{"formula": "tetragonal tantalum gallium phosphide (TaGaP)", "sg": "P4/nmm", "xc": "r2SCAN+SOC", "unit-cell volume (Z = 2) [Å³]": 95.00}
{"formula": "hexagonal barium zinc germanide (BaZnGe)", "sg": "P63/mmc", "xc": "HSEsol", "unit-cell volume (Z = 2) [Å³]": 161.6, "volume per atom [Å³]": 26.93}
{"formula": "Nb4AlGeC2", "sg": "P-6m2", "xc": "r2SCAN", "unit-cell volume (8 atoms) [Å³]": 115.7}
{"formula": "trigonal RbAg2SbS4", "sg": "P3221", "xc": "PBE", "unit-cell volume [Å³]": 665.3, "number of atoms in the cell": 24, "volume per atom [Å³]": 27.72}
{"formula": "monoclinic magnesium lead zinc selenide (Mg2PbZnSe4)", "sg": "Pm", "xc": "SCAN", "unit-cell volume [Å³]": 216.4, "number of atoms in the cell": 8}
{"formula": "GaAlP2", "sg": "R3m", "xc": "MACE-MPA-0 (machine-learned potential)", "unit-cell volume (hexagonal axes) [Å³]": 250.0, "number of formula units Z": 3}
{"formula": "LiZnPS4", "sg": "I-4", "xc": "PBEsol", "unit-cell volume [Å³]": 290.5, "number of formula units Z": 2}
{"formula": "trigonal tin zinc selenide (Sn2ZnSe3)", "sg": "P-3m1", "xc": "PBE", "unit-cell volume [Å³]": 149.4, "number of atoms in the cell": 6}
{"formula": "NiAs-type BaO", "xc": "r2SCAN+D3(BJ)", "unit-cell volume [Å³]": 81.18, "number of atoms in the cell": 4}
{"formula": "FeCoB2", "sg": "Pmc21", "xc": "MACE-MPA-0 (machine-learned potential)", "unit-cell volume [Å³]": 61.88, "number of formula units Z": 2}
{"formula": "monoclinic GeSeBr", "sg": "C2/m", "xc": "r2SCAN+rVV10", "unit-cell volume [Å³]": 375.6, "number of atoms in the cell": 12}
{"formula": "rhombohedral In2Al2AsSb3", "sg": "R3m", "xc": "r2SCAN", "unit-cell volume (hexagonal axes, 24 atoms) [Å³]": 732.6}
{"formula": "cubic titanium tantalum carbide (Ti3TaC4)", "sg": "Pm-3m", "xc": "r2SCAN", "unit-cell volume (8 atoms) [Å³]": 83.20, "volume per atom [Å³]": 10.40}
{"formula": "trigonal mercury hafnium sulfide (HgHfS2)", "sg": "P3m1", "xc": "r2SCAN+rVV10", "unit-cell volume (4 atoms) [Å³]": 101.8}
{"formula": "cubic Ti-Bi compound Ti4Bi3", "sg": "I-43d", "xc": "r2SCAN", "unit-cell volume (Z = 4) [Å³]": 614.9, "volume per atom [Å³]": 21.96}
{"formula": "monoclinic gold aluminum selenide (Au6AlSe2)", "sg": "C2", "xc": "r2SCAN", "unit-cell volume [Å³]": 380.7, "number of formula units Z": 2}
{"formula": "monoclinic Hf-Nb-Sn compound HfNb2Sn", "sg": "P21/m", "xc": "PBEsol", "unit-cell volume (8 atoms) [Å³]": 157.4}
{"formula": "orthorhombic V-W-Pd compound V6WPd", "sg": "Fmmm", "xc": "PBEsol", "unit-cell volume (32 atoms) [Å³]": 428.7}
{"formula": "rhombohedral Sb2SeTe2", "sg": "R3m", "xc": "PET-OMAD-S+D3(BJ) (machine-learned potential)", "unit-cell volume (hexagonal axes, Z = 3) [Å³]": 417.7}
{"formula": "cubic GeS", "sg": "F-43m", "xc": "PET-MAD-S 1.6 (machine-learned potential)", "unit-cell volume (8 atoms) [Å³]": 223.8}
{"formula": "orthorhombic zirconium titanium oxide (ZrTi2O)", "sg": "Cmmm", "xc": "MACE-MPA-0 (machine-learned potential)", "unit-cell volume [Å³]": 119.4, "number of formula units Z": 2, "volume per atom [Å³]": 14.92}
{"formula": "hexagonal Sc4SbTe3", "sg": "P63/mmc", "xc": "r2SCAN+D4", "unit-cell volume [Å³]": 405.8, "number of atoms in the cell": 16}
{"formula": "tetragonal Ti-Al compound Ti2Al3", "sg": "P4/m", "xc": "PET-OMat-S (machine-learned potential)", "unit-cell volume (Z = 2) [Å³]": 160.5}
{"formula": "hexagonal lutetium indium carbide (LuIn3C3)", "sg": "P63/mmc", "xc": "SG4", "unit-cell volume [Å³]": 218.8, "number of atoms in the cell": 14}